Formula & Space group & Theory & Result \\
\hline
Rb$_2$NaCu$_2$F$_7$ & I4/mmm & r2SCAN+U & unit cell volume (24 atoms) 355.0 Å³ \\
BaBe$_2$WN$_4$ & P31c & r²SCAN & unit cell volume (16 atoms) 220.8 Å³; volume per atom 13.80 Å³ \\
MgZn$_2$WAs$_4$ & I$\bar{4}$2m & r²SCAN & unit cell volume (16 atoms) 380.5 Å³ \\
Mg$_3$Zr$_2$ & R$\bar{3}$m & r²SCAN & unit cell volume (hexagonal axes) 350.0 Å³; number of formula units Z 3; volume per atom 23.33 Å³ \\
ScPb2TaO6 & Pmm2 & MACE-MPA-0+D3(BJ) (machine-learned potential) & unit cell volume 138.7 Å³; number of formula units Z 1 \\
C$_{11}$H$_{11}$NO$_3$S$_2$ & P$\bar{1}$ & r2SCAN+rVV10 & unit cell volume 566.2 Å³; number of atoms in the cell 56; volume per atom 10.11 Å³ \\
La$_2$Y$_6$Ag$_3$Au & I4mm & MACE-MPA-0 (machine-learned potential) & unit cell volume (24 atoms) 664.7 Å³ \\
Ba$_2$In$_2$Se$_5$ & Pbca & r2SCAN0 & unit cell volume 2251 Å³; number of formula units Z 8; volume per atom 31.27 Å³ \\